First-principles data

Hg4Se3Te (space group P3m1) was studied in PBEsol+D3(BJ), where its conventional cell volume (8 atoms) equals 235.4 Å³ and its volume per atom equals 29.42 Å³.
RbNaS (space group P4/nmm, #129) was studied in RPBE, where its cell volume equals 184.1 Å³ and its number of formula units Z equals 2.
Within hybrid DFT (HSE06), Sr2Pd4ZnPb3 (space group P-4m2, #115) is found to have a unit cell volume of 240.3 Å³ and a number of formula units Z of 1.
Within DFT (r2SCAN), Ba2MnO3 (space group C2/c, #15) is found to have a unit cell volume of 836.6 Å³, a number of atoms in the cell of 48 and a volume per atom of 17.43 Å³.
Y2V2O7 (space group Fd-3m, #227) was studied in r²SCAN+U, where its unit cell volume (Z = 8) equals 1001 Å³ and its volume per atom equals 11.37 Å³.
Within DFT (LDA), ScNi2 (space group Fd-3m) is found to have a volume of the conventional unit cell of 304.8 Å³ and a number of formula units Z of 8.
ThMnSiN (space group P4/nmm, #129) was studied in r²SCAN+rVV10, where its unit cell volume equals 141.7 Å³ and its number of atoms in the cell equals 8.
MoV3O8 (space group P2/m) was studied in DFT (PBEsol), where its volume of the conventional unit cell (12 atoms) equals 119.8 Å³.
Within DFT (PBEsol), Tl2PbI4 (space group C2/m, #12) is found to have a volume of the unit cell of 571.5 Å³ and a number of formula units Z of 2.
Within DFT (PBEsol), AuPbAs (space group P3m1, #156) is found to have a unit cell volume of 70.78 Å³ and a number of atoms in the cell of 3.
MgHg2S3 (space group Cc, #9) was studied in r²SCAN+rVV10, where its conventional cell volume (24 atoms) equals 587.3 Å³.
Within MACE-MPA-0 (machine-learned potential), ordered Cs0.5Rb0.5GaBr0.5Cl2.5 (space group Imm2, #44) (remark: doubtful: it relaxed to a cell whose proportions differ from the given one's by over 8%) is found to have a volume of the conventional unit cell of 668.2 Å³ and a number of atoms in the cell of 20.
Within PET-OMat-S (machine-learned potential), FePtCo14 (space group Amm2, #38) is found to have a cell volume V (Z = 2) of 360.9 Å³ and a volume per atom of 11.28 Å³.
InMoO3 (space group Pnma, #62) was studied in r²SCAN+U, where its unit-cell volume equals 239.8 Å³, its number of formula units Z equals 4 and its volume per atom equals 11.99 Å³.
Within PET-OMat-S (machine-learned potential), SnWO5 (space group Pm, #6) is found to have a unit cell volume (7 atoms) of 99.53 Å³.
NaGeAs (space group R3m, #160) was studied in DFT (PBEsol), where its unit cell volume (hexagonal axes) equals 210.7 Å³ and its number of formula units Z equals 3.